Computed values

r²SCAN+rVV10 gives Cu$_{2}$HgGeS$_{4}$(001) (I$\bar{4}$2m) with a LiBr(100) (Fm$\bar{3}$m) overlayer an interfacial work of separation of 0.420 J/m², a smallest cross-interface atomic separation of 2.71 Å and an interfacial dipole of -0.339 eV.
r²SCAN+rVV10 predicts that CrB$_{4}$(101) (Pnnm) with a Ho(10$\bar{1}$0) (P6$_{3}$/mmc) overlayer has an interfacial work of separation of 3.68 J/m², a smallest cross-interface atomic separation of 2.48 Å and a contact potential difference V$_{CPD}$ of -1.82 eV.